{"formula": "monoclinic ZnCdAl4Se8", "sg": "C2", "xc": "GGA-PBEsol", "unit-cell volume (28 atoms) [Å³]": 683.9}
{"formula": "rhombohedral AlGa3Sb3P", "sg": "R3m", "xc": "GGA-PBEsol", "unit-cell volume (hexagonal axes) [Å³]": 632.5, "number of formula units Z": 3}
{"formula": "rhombohedral Na2MnScO3F", "sg": "R3m", "xc": "r2SCAN+U", "unit-cell volume (hexagonal axes) [Å³]": 289.9, "number of formula units Z": 3}
{"formula": "tetragonal ScAu2", "sg": "I4/mmm", "xc": "GGA-PBEsol", "unit-cell volume (Z = 2) [Å³]": 106.5}